DFT results

DFT-r2SCAN gives Li2La2Ge3 (Cmcm) a ħω_p of 1.64 eV, an rms electron group velocity at E_F of 3.85 ×10⁵ m/s, a ρ·λ of 75.9 ×10⁻¹⁶ Ω m², a lowest plasma frequency ω_p of 1.09 eV, a largest intraband plasma frequency of 1.90 eV and a best-axis ρλ of 57.9 ×10⁻¹⁶ Ω m².
DFT-r2SCAN predicts that trigonal Rb3NaPb2F9 (P-3m1) has a ħω_p of 1.25 eV, an rms electron group velocity at E_F of 2.29 ×10⁵ m/s, a ρ·λ of 73.4 ×10⁻¹⁶ Ω m², a lowest plasma frequency ω_p of 0.36 eV, a largest intraband plasma frequency of 1.51 eV and a best-axis ρλ of 50.5 ×10⁻¹⁶ Ω m².
DFT-r2SCAN predicts that orthorhombic Ca6Ag5Si (Cmmm) has a ħω_p of 3.84 eV, an rms electron group velocity at E_F of 5.09 ×10⁵ m/s, a ρ·λ of 18.7 ×10⁻¹⁶ Ω m², a lowest plasma frequency ω_p of 3.78 eV, a largest intraband plasma frequency of 3.88 eV and a best-axis ρλ of 18.3 ×10⁻¹⁶ Ω m².
DFT-r2SCAN predicts that Ni2Rh2Zn3 (C2/m) has a ħω_p of 4.23 eV, an rms electron group velocity at E_F of 3.84 ×10⁵ m/s, a ρ·λ of 12.4 ×10⁻¹⁶ Ω m², a lowest plasma frequency ω_p of 3.34 eV, a largest intraband plasma frequency of 5.17 eV and a best-axis ρλ of 9.04 ×10⁻¹⁶ Ω m².
DFT-r2SCAN predicts that orthorhombic TaNi2Pt (Cmcm) has a ħω_p of 3.40 eV, an rms electron group velocity at E_F of 3.46 ×10⁵ m/s, a ρ·λ of 16.9 ×10⁻¹⁶ Ω m², a lowest plasma frequency ω_p of 2.90 eV, a largest intraband plasma frequency of 3.68 eV and a best-axis ρλ of 14.2 ×10⁻¹⁶ Ω m².
DFT-r2SCAN predicts that trigonal W2Al (P-3m1) has a ħω_p of 6.10 eV, an rms electron group velocity at E_F of 6.72 ×10⁵ m/s, a ρ·λ of 9.53 ×10⁻¹⁶ Ω m², a lowest plasma frequency ω_p of 5.40 eV, a largest intraband plasma frequency of 6.43 eV and a best-axis ρλ of 8.73 ×10⁻¹⁶ Ω m².
DFT-r2SCAN predicts that tetragonal LaCu2GaAl (I-4m2) has a ħω_p of 5.15 eV, an rms electron group velocity at E_F of 5.88 ×10⁵ m/s, a ρ·λ of 11.5 ×10⁻¹⁶ Ω m², a lowest plasma frequency ω_p of 4.04 eV, a largest intraband plasma frequency of 5.62 eV and a best-axis ρλ of 9.71 ×10⁻¹⁶ Ω m².
DFT-r2SCAN gives EuZn2Sn2 (P21/m) a ħω_p of 3.49 eV, an rms electron group velocity at E_F of 7.82 ×10⁵ m/s, a ρ·λ of 35.3 ×10⁻¹⁶ Ω m², a lowest plasma frequency ω_p of 1.20 eV, a largest intraband plasma frequency of 4.64 eV and a best-axis ρλ of 22.3 ×10⁻¹⁶ Ω m².
DFT-r2SCAN gives tetragonal Ni6RhPt (P4/mmm) a ħω_p of 6.15 eV, an rms electron group velocity at E_F of 3.81 ×10⁵ m/s, a ρ·λ of 6.57 ×10⁻¹⁶ Ω m², a lowest plasma frequency ω_p of 6.09 eV, a largest intraband plasma frequency of 6.18 eV and a best-axis ρλ of 6.36 ×10⁻¹⁶ Ω m².
DFT-r2SCAN predicts that rhombohedral CuAsO3 (R-3) has a ħω_p of 0.68 eV, an rms electron group velocity at E_F of 1.56 ×10⁵ m/s, a ρ·λ of 278 ×10⁻¹⁶ Ω m², a lowest plasma frequency ω_p of 0.60 eV, a largest intraband plasma frequency of 0.72 eV and a best-axis ρλ of 259 ×10⁻¹⁶ Ω m².
DFT-r2SCAN predicts that tetragonal NbCo3Ga2 (P4/mmm) has a ħω_p of 4.11 eV, an rms electron group velocity at E_F of 4.57 ×10⁵ m/s, a ρ·λ of 13.8 ×10⁻¹⁶ Ω m², a lowest plasma frequency ω_p of 2.73 eV, a largest intraband plasma frequency of 4.65 eV and a best-axis ρλ of 10.7 ×10⁻¹⁶ Ω m².
DFT-r2SCAN gives monoclinic CaY3Pt4 (Pm) a ħω_p of 3.53 eV, an rms electron group velocity at E_F of 4.57 ×10⁵ m/s, a ρ·λ of 19.3 ×10⁻¹⁶ Ω m², a lowest plasma frequency ω_p of 3.03 eV, a largest intraband plasma frequency of 3.76 eV and a best-axis ρλ of 17.2 ×10⁻¹⁶ Ω m².
DFT-r2SCAN predicts that orthorhombic CrPd4Ag (Pmmm) has a ħω_p of 3.65 eV, an rms electron group velocity at E_F of 2.74 ×10⁵ m/s, a ρ·λ of 12.9 ×10⁻¹⁶ Ω m², a lowest plasma frequency ω_p of 3.02 eV, a largest intraband plasma frequency of 4.05 eV and a best-axis ρλ of 11.0 ×10⁻¹⁶ Ω m².
r2SCAN+rVV10 gives tetragonal CuTe (copper monotelluride) (P4/nmm) a ħω_p of 4.85 eV, an rms electron group velocity at E_F of 6.35 ×10⁵ m/s, a ρ·λ of 13.8 ×10⁻¹⁶ Ω m², a lowest plasma frequency ω_p of 3.72 eV, a largest intraband plasma frequency of 5.32 eV and a best-axis ρλ of 11.7 ×10⁻¹⁶ Ω m².
DFT-r2SCAN gives orthorhombic Ti3NiPt2Ga2Al (Amm2) a ħω_p of 2.63 eV, an rms electron group velocity at E_F of 4.22 ×10⁵ m/s, a ρ·λ of 33.0 ×10⁻¹⁶ Ω m², a lowest plasma frequency ω_p of 0.66 eV, a largest intraband plasma frequency of 4.46 eV and a best-axis ρλ of 11.8 ×10⁻¹⁶ Ω m².
DFT-r2SCAN predicts that LaMg2PtSn (I4mm) has a ħω_p of 4.33 eV, an rms electron group velocity at E_F of 6.49 ×10⁵ m/s, a ρ·λ of 17.9 ×10⁻¹⁶ Ω m², a lowest plasma frequency ω_p of 4.04 eV, a largest intraband plasma frequency of 4.86 eV and a best-axis ρλ of 16.6 ×10⁻¹⁶ Ω m².
DFT-r2SCAN gives orthorhombic ZrPd5Au6 (Cmmm) a ħω_p of 3.97 eV, an rms electron group velocity at E_F of 5.02 ×10⁵ m/s, a ρ·λ of 17.0 ×10⁻¹⁶ Ω m², a lowest plasma frequency ω_p of 3.55 eV, a largest intraband plasma frequency of 4.26 eV and a best-axis ρλ of 15.1 ×10⁻¹⁶ Ω m².
DFT-r2SCAN gives trigonal Zr10Ga6N (P-31m) a ħω_p of 2.38 eV, an rms electron group velocity at E_F of 2.14 ×10⁵ m/s, a ρ·λ of 20.2 ×10⁻¹⁶ Ω m², a lowest plasma frequency ω_p of 1.86 eV, a largest intraband plasma frequency of 3.18 eV and a best-axis ρλ of 11.8 ×10⁻¹⁶ Ω m².
r2SCAN+rVV10 predicts that rhombohedral Sr4AuBi2 (R-3m) has a ħω_p of 2.54 eV, an rms electron group velocity at E_F of 4.30 ×10⁵ m/s, a ρ·λ of 33.7 ×10⁻¹⁶ Ω m², a lowest plasma frequency ω_p of 2.53 eV, a largest intraband plasma frequency of 2.57 eV and a best-axis ρλ of 32.7 ×10⁻¹⁶ Ω m².
DFT-r2SCAN gives hexagonal NbCoGa (P-62m) a ħω_p of 0.62 eV, an rms electron group velocity at E_F of 2.16 ×10⁵ m/s, a ρ·λ of 298 ×10⁻¹⁶ Ω m², a lowest plasma frequency ω_p of 0.57 eV, a largest intraband plasma frequency of 0.64 eV and a best-axis ρλ of 278 ×10⁻¹⁶ Ω m².
DFT-r2SCAN gives tetragonal YCu4Zn8 (I4/mmm) a ħω_p of 4.94 eV, an rms electron group velocity at E_F of 5.63 ×10⁵ m/s, a ρ·λ of 12.3 ×10⁻¹⁶ Ω m², a lowest plasma frequency ω_p of 4.81 eV, a largest intraband plasma frequency of 5.19 eV and a best-axis ρλ of 11.3 ×10⁻¹⁶ Ω m².
DFT-r2SCAN gives monoclinic NaSr2WO6 (P21/c) a ħω_p of 0.21 eV, an rms electron group velocity at E_F of 0.57 ×10⁵ m/s, a ρ·λ of 692 ×10⁻¹⁶ Ω m², a lowest plasma frequency ω_p of 0.15 eV, a largest intraband plasma frequency of 0.24 eV and a best-axis ρλ of 562 ×10⁻¹⁶ Ω m².
DFT-r2SCAN gives MgPd5Si (P4/mmm) a ħω_p of 5.26 eV, an rms electron group velocity at E_F of 7.37 ×10⁵ m/s, a ρ·λ of 13.8 ×10⁻¹⁶ Ω m², a lowest plasma frequency ω_p of 4.88 eV, a largest intraband plasma frequency of 5.94 eV and a best-axis ρλ of 10.6 ×10⁻¹⁶ Ω m².
DFT-r2SCAN gives tetragonal HfPtAl5 (P4/mmm) a ħω_p of 5.01 eV, an rms electron group velocity at E_F of 7.32 ×10⁵ m/s, a ρ·λ of 15.6 ×10⁻¹⁶ Ω m², a lowest plasma frequency ω_p of 3.75 eV, a largest intraband plasma frequency of 5.53 eV and a best-axis ρλ of 13.1 ×10⁻¹⁶ Ω m².
DFT-r2SCAN predicts that tetragonal Hf3Pd12Zn (P4/mmm) has a ħω_p of 3.33 eV, an rms electron group velocity at E_F of 4.12 ×10⁵ m/s, a ρ·λ of 23.2 ×10⁻¹⁶ Ω m², a lowest plasma frequency ω_p of 2.22 eV, a largest intraband plasma frequency of 3.77 eV and a best-axis ρλ of 18.8 ×10⁻¹⁶ Ω m².
DFT-r2SCAN gives tetragonal LaNiRhSbAs (P4/nmm) a ħω_p of 2.79 eV, an rms electron group velocity at E_F of 4.15 ×10⁵ m/s, a ρ·λ of 29.6 ×10⁻¹⁶ Ω m², a lowest plasma frequency ω_p of 2.09 eV, a largest intraband plasma frequency of 3.08 eV and a best-axis ρλ of 23.4 ×10⁻¹⁶ Ω m².
DFT-r2SCAN predicts that tetragonal Ca2FeNi3As4 (P-4m2) has a ħω_p of 2.66 eV, an rms electron group velocity at E_F of 3.02 ×10⁵ m/s, a ρ·λ of 24.5 ×10⁻¹⁶ Ω m², a lowest plasma frequency ω_p of 1.40 eV, a largest intraband plasma frequency of 3.11 eV and a best-axis ρλ of 19.8 ×10⁻¹⁶ Ω m².
DFT-r2SCAN gives monoclinic TiPd4Al (C2/m) a ħω_p of 4.32 eV, an rms electron group velocity at E_F of 4.71 ×10⁵ m/s, a ρ·λ of 13.4 ×10⁻¹⁶ Ω m², a lowest plasma frequency ω_p of 3.76 eV, a largest intraband plasma frequency of 5.04 eV and a best-axis ρλ of 10.4 ×10⁻¹⁶ Ω m².
DFT-r2SCAN gives tetragonal Pt2AgZn2 (P4/mbm) a ħω_p of 6.38 eV, an rms electron group velocity at E_F of 9.90 ×10⁵ m/s, a ρ·λ of 12.4 ×10⁻¹⁶ Ω m², a lowest plasma frequency ω_p of 5.88 eV, a largest intraband plasma frequency of 7.27 eV and a best-axis ρλ of 9.19 ×10⁻¹⁶ Ω m².
DFT-r2SCAN gives Ag3Au (Pmmn) a ħω_p of 7.97 eV, an rms electron group velocity at E_F of 12.7 ×10⁵ m/s, a ρ·λ of 10.1 ×10⁻¹⁶ Ω m², a lowest plasma frequency ω_p of 7.94 eV, a largest intraband plasma frequency of 8.02 eV and a best-axis ρλ of 10.0 ×10⁻¹⁶ Ω m².
DFT-r2SCAN gives tetragonal Sc2CoCu2 (I4/mmm) a ħω_p of 3.91 eV, an rms electron group velocity at E_F of 4.87 ×10⁵ m/s, a ρ·λ of 16.4 ×10⁻¹⁶ Ω m², a lowest plasma frequency ω_p of 3.01 eV, a largest intraband plasma frequency of 4.29 eV and a best-axis ρλ of 14.0 ×10⁻¹⁶ Ω m².
DFT-r2SCAN predicts that ScRuRhGa (Pmmm) has a ħω_p of 5.02 eV, an rms electron group velocity at E_F of 6.00 ×10⁵ m/s, a ρ·λ of 12.0 ×10⁻¹⁶ Ω m², a lowest plasma frequency ω_p of 4.92 eV, a largest intraband plasma frequency of 5.13 eV and a best-axis ρλ of 11.2 ×10⁻¹⁶ Ω m².